Computed values

| formula | space group | theory | result |
|---|---|---|---|
| (OF2)(PF5) | C2/m | r2SCAN+rVV10 | volume of the unit cell 468.4 Å³; number of atoms in the cell 36 |
| Al6WZr | P4/mmm, No. 123 | DFT (r2SCAN) | conventional cell volume 128.1 Å³; number of formula units Z 1 |